First-principles data

According to r²SCAN, BaCeO3 (space group Pnma) has a minimum cerium–oxygen bond distance d_min of 2.25 angstrom and a minimum barium–oxygen bond distance d_min of 2.69 angstrom.

According to r²SCAN, ScAg3Zn2 (space group P63/mmc) has an imaginary part of the interband dielectric function at 3 eV of 10 and an imaginary part of the interband dielectric function at 5 eV of 5.5.

According to GGA-PBEsol, MgSrZn2 (space group R3m) has a heat of formation of -0.13 eV atom⁻¹.

At the r2SCAN+rVV10 level, AsBi2Ca6P (space group P2_1/c) shows a B/G of 1.90, a longitudinal sound velocity of 4.12 km/s, a transverse sound velocity of 2.29 km/s, a Debye sound velocity v_D of 2.55 km/s, a characteristic Debye temperature Θ of 240 K and a κ_ph,min of 0.48 W/(m·K).